triclinic Fe<sub>2</sub>GeO<sub>5</sub> (P-1) by r2SCAN -> unit cell volume 352.6 Å³, number of formula units Z 4
monoclinic O<sub>12</sub>Si<sub>2</sub>Y<sub>5</sub> (C2/m) by r2SCAN -> cell volume (Z = 2) 461.9 Å³
cubic Au<sub>2</sub>TlY (Fm-3m) by r2SCAN -> volume of the unit cell 349.6 Å³, number of formula units Z 4, volume per atom 21.85 Å³
cubic C<sub>4</sub>TaZr<sub>3</sub> (Pm-3m) by r2SCAN -> cell volume V 99.92 Å³, number of formula units Z 1, volume per atom 12.49 Å³